Simulation summary

Within r2SCAN, Mo1 Pd2 Pt1 (space group I4/mmm) is found to have a compression modulus of 249 GPa. Al4 Cu1 Ir3 La2 (space group P-4m2) was studied in HSE06, where its compression modulus equals 124 GPa. NaSbO2 (sodium antimonite) (space group C2/c) was studied in r2SCAN, where its compression modulus equals 37 GPa. Within LDA, Al2 As2 In1 Sb1 (space group P3m1) is found to have a compression modulus of 63 GPa. Within PBEsol, Pd4Cd3Al (space group I4/mmm) is found to have a compression modulus of 144 GPa. CrPSe3S (space group C2/m) was studied in r2SCAN+rVV10, where its compression modulus equals 31 GPa. Within r2SCAN, Cu2 P1 Se4 (space group I-42m) is found to have a compression modulus of 41 GPa. LaCuAl (space group P-62m) was studied in r2SCAN, where its compression modulus equals 62 GPa. Within r2SCAN, In3 Mg1 Sr1 (space group I-4m2) is found to have a compression modulus of 42 GPa. Within r2SCAN, Hf1 Nb2 (space group Fd-3m) is found to have a compression modulus of 151 GPa. TiPdNiGa (space group F-43m) was studied in r2SCAN, where its compression modulus equals 177 GPa. Within r2SCAN+rVV10, C6H5BrN2O (space group P2_1/c) is found to have a compression modulus of 13 GPa. Cs2CuCl4 (cesium tetrachlorocuprate) (space group Pnma) was studied in r2SCAN+rVV10, where its compression modulus equals 17 GPa. When it is measured, the bulk modulus is 15 GPa. Ag2 Bi3 Na1 S8 Zr1 (space group C2/m) was studied in MACE-MPA-0 (machine-learned potential), where its compression modulus equals 44 GPa. Within r2SCAN, K2Ru(SO4)2·6H2O (space group P21/c) is found to have a compression modulus of 29 GPa. Cd1 S1 Sn1 Te1 (space group R3m) was studied in PET-OMat-S (machine-learned potential), where its compression modulus equals 40 GPa. PdRh2S4 (space group Fd-3m) was studied in r2SCAN, where its compression modulus equals 127 GPa. Bi2 La1 O7 Ta1 (space group Imma) was studied in r2SCAN, where its compression modulus equals 146 GPa. Co2 O4 Sr1 (space group Pmmn) was studied in r2SCAN+U, where its compression modulus equals 156 GPa. Al2 Pt9 Sn1 (space group P4/mmm) was studied in r2SCAN, where its compression modulus equals 237 GPa. Within r2SCAN+U, MnSb2O6Se (space group C2/c) is found to have a compression modulus of 36 GPa. Hf3 Lu2 (space group P2/m) was studied in r2SCAN, where its compression modulus equals 76 GPa. Fe6CoPd2Ni3 (space group P4mm) was studied in PET-OMat-S (machine-learned potential), where its compression modulus equals 151 GPa. La1 O1 Se1 (space group Cmce) was studied in r2SCAN, where its compression modulus equals 88 GPa.